Formula, Space group, Functional, Share of the lattice thermal conductivity that is tunnelling between modes at 300 K by the Boltzmann equation in r2SCAN+U [%], "Mean width of the phonons, as a share of their frequency, at 300 K by the Boltzmann equation in r2SCAN+U [%]"
Cu₆MoO₈, "R-3, rhombohedral", Boltzmann equation in r2SCAN+U, 2.23, 1.04